Computed values

## GaPt4Y in P-6m2
r²SCAN results
total magnetization: 0.00 μB per formula unit